Simulation summary

Compound & Space group & Case & Theory & Remark & Result \\
\hline
diamond-cubic Si & - & Ti interstitial migration, singly positive, unpaired electrons: 3 & r2SCAN & - & ΔE$_m$ for three-dimensional migration 1.96 eV \\
magnesium carbide Mg$_2$C$_3$ & #12 & Mg vacancy (V$_\text{Mg}$) diffusion, ion charge: 2, path: the easiest & HSE06 on a learned potential's paths & - & migration barrier E$_m$ 0.93 eV \\
rock salt MgO & - & N interstitial migration, singly positive, unpaired electrons: 2 & RPA+ on r²SCAN's orbitals & this method missed its lab check & ΔE$_m$ for three-dimensional migration 2.41 eV \\
anatase TiO$_2$ & - & migration of the Ga$_\text{Ti}$–V$_\text{Ti}$ pair, net charge -5 & r2SCAN & The guest and the vacancy have formal charges of one sign, so they may repel, and be kept together only by the definition & migration energy barrier along the [0 1 0] direction 2.04 eV; maximum E$_{saddle}$ among steps that move the dopant 2.04 eV; (1 0 -1) in-plane migration barrier (upper bound) 2.14 eV; E$_m$ (3D, upper bound) 2.23 eV \\
rhombohedral YOF & - & Ga interstitial migration, triply positive & r2SCAN & In r2SCAN a form with the displaced host atom further from the guest, or the host further rearranged, lies up to 0.4 eV below the lowest compact form; In r2SCAN the search met a form with two or more host atoms on other elements' sites, 2.1 eV under the path's top & energy barrier for migration within the (0 0 1) plane 2.00 eV; E$_m$ (3D, upper bound) 3.44 eV \\
calcium manganese oxide Ca$_2$MnO$_4$ & #142 & O vacancy (V$_\text{O}$) diffusion, ion charge: -2, path: the easiest & r²SCAN+U on a learned potential's paths & - & migration barrier E$_m$ 0.94 eV \\
GaAs & - & Al migration by the interstitial mechanism, zinc-blende, charge +1 & r2SCAN & - & ΔE$_m$ for three-dimensional migration 1.45 eV \\
HfO2 & - & B migration by the interstitial mechanism, polar orthorhombic, charge +3 & CCSD(T) embedded in RPA+ & this method missed its lab check & diffusion barrier along [0 0 1] 0.68 eV \\
LuNi4As2 & P42/mnm & Ni migration by the vacancy mechanism, path: the easiest & r²SCAN on a learned potential's paths & - & migration barrier E$_m$ 1.04 eV \\
rutile SnO$_2$ & - & migration of the Ta$_\text{Sn}$–V$_\text{Sn}$ pair, triply negative & HSE06 & - & migration energy barrier along the [0 0 1] direction 3.75 eV; maximum E$_{saddle}$ among steps that move the dopant 3.35 eV \\
MgSb$_2$F$_{12}$ & #2 & Mg interstitial migration, ion charge: 2, path: the easiest & r²SCAN+rVV10 on a learned potential's paths & - & migration barrier E$_m$ 1.99 eV \\
ordered zinc blende InGaAs$_2$ & - & N interstitial migration, net charge 0, unpaired electrons: 1 & r2SCAN & In r2SCAN, at the highest saddle, a mostly filled level lies 0.45 eV above the host's conduction edge, so with that method's gap the defect may not hold this charge there & (0 0 1) in-plane migration barrier 0.80 eV \\
rock salt YSe & - & Se vacancy (V$_\text{Se}$) diffusion, path: the easiest & r²SCAN on a learned potential's paths & - & migration barrier E$_m$ 1.59 eV \\
3C-SiC & - & Sn interstitial migration, doubly positive & r2SCAN & The final single points moved r2SCAN's barrier by +0.29 eV, so it depends on the k-points, or on which electronic state a run finds; In r2SCAN another form that isn't compact lies up to 0.3 eV below the one that the barrier counts from; At the lowest form or the saddle a carrier is only weakly bound, and spreads over much of the supercell; At the highest saddle the closed shell isn't the lowest electronic state; this method missed its lab check & ΔE$_m$ for three-dimensional migration 3.94 eV \\
Ga2O3 & - & Ge migration by the interstitial mechanism, β-phase, charge +4 & r2SCAN & In r2SCAN a form with the displaced host atom further from the guest, or the host further rearranged, lies up to 0.1 eV below the lowest compact form; this method missed its lab check & diffusion barrier along [0 0 1] 0.88 eV \\
In2O3 & Ia-3 & W migration by the interstitial mechanism, bixbyite, charge +4 & r2SCAN & In r2SCAN a form with the displaced host atom further from the guest, or the host further rearranged, lies up to 1.2 eV below the lowest compact form; If the spin changes on the way, to 2 unpaired electrons, the barrier in r2SCAN could be as low as 1.58 eV; If the spin changes on the way, to 2 unpaired electrons, the barrier in HSE06 could be as low as 1.50 eV & ΔE$_m$ for 3D migration 1.94 eV \\
zinc blende ZnS & - & Au interstitial migration, singly positive & HSE06 & this method missed its lab check & ΔE$_m$ for three-dimensional migration 0.67 eV \\
Y2O3 & Ia-3 & Sb migration by the interstitial mechanism, bixbyite, charge -1 & r2SCAN & - & ΔE$_m$ for 3D migration 1.55 eV \\
ordered zinc blende SiGe & - & Cu interstitial migration, net charge 0, unpaired electrons: 1 & RPA+ on r²SCAN's orbitals & At the lowest form or the saddle a carrier is only weakly bound, and spreads over much of the supercell; The lowest form's or the saddle's largest moves, in the smaller cell and then in HSE06, add up to over 0.8 Å, so HSE06's value is less sure; r2SCAN's gap at that k-point is only 0.16 eV in one structure, and the RPA is unsure at small gaps; The program warned of lost_moment & ΔE$_m$ for three-dimensional migration 0.32 eV \\
corundum-type Mg$_4$Ta$_2$O$_9$ & - & Mg vacancy (V$_\text{Mg}$) diffusion, ion charge: 2, path: the easiest & r²SCAN on a learned potential's paths & - & migration barrier E$_m$ 1.23 eV \\
zircon-type HfSiO$_4$ & - & Mo interstitial migration, doubly positive, unpaired electrons: 2 & r2SCAN & - & migration energy barrier along the [0 0 1] direction 1.10 eV; E$_m$ (3D, upper bound) 3.48 eV \\
Sc2O3 & Ia-3 & Zn migration by the interstitial mechanism, bixbyite, charge 0 & r2SCAN & - & ΔE$_m$ for 3D migration 0.80 eV \\
rock salt RbF & - & F vacancy (V$_\text{F}$) diffusion, singly positive & HSE06 & - & activation energy for one nearest-neighbor hop (3.99 Å) 0.60 eV \\
perovskite GdTiO$_3$ & - & O interstitial migration, ion charge: -2, path: the easiest & r²SCAN+U on a learned potential's paths & - & migration barrier E$_m$ 0.46 eV \\
C & Fd-3m & Cr migration by the interstitial mechanism, diamond-cubic, charge 0 & r2SCAN & At the highest saddle the closed shell isn't the lowest electronic state & ΔE$_m$ for 3D migration 3.28 eV \\
Be$_2$Ge$_2$AsP$_3$ & #5 & Be interstitial migration, ion charge: 2, path: the easiest & r²SCAN on a learned potential's paths & - & migration barrier E$_m$ 0.30 eV \\
zinc blende BN & - & Mg interstitial migration, doubly positive & RPA+ on r²SCAN's orbitals & this method missed its lab check & ΔE$_m$ for three-dimensional migration 1.58 eV \\
monoclinic ZrO$_2$ & - & Be interstitial migration, doubly positive & HSE06 & - & migration energy barrier along the [0 0 1] direction 0.57 eV \\
tetragonal SrTiO$_3$ & - & migration of the N$_\text{O}$–V$_\text{O}$ pair, singly positive & r2SCAN & The test that the top is a first-order saddle didn't settle & ΔE$_m$ for 3D migration 1.48 eV; maximum E$_{saddle}$ among steps that move the dopant 1.48 eV \\
zinc blende CdTe & - & Ge interstitial migration, doubly positive & r2SCAN & - & ΔE$_m$ for 3D migration 0.91 eV \\
GaP & - & S migration by the vacancy mechanism, zinc-blende, on P's site, paired with a vacancy of P, charge +2 & CCSD(T) embedded in RPA+ & The guest and the vacancy have formal charges of one sign, so they may repel, and be kept together only by the definition; The program warned of gap_may_close; The region's orbitals weren't clearly set apart from the rest in both structures, so the two regions may not be alike; The program warned of embedding_orbital_count_uncertain and gap_may_close; this method missed its lab check & ΔE$_m$ for three-dimensional migration 2.60 eV \\
rhombohedral LaAlO$_3$ & - & migration of the S$_\text{O}$–V$_\text{O}$ pair, doubly positive & r2SCAN & - & ΔE$_m$ for 3D migration 1.14 eV; maximum E$_{saddle}$ among steps that move the dopant 1.14 eV \\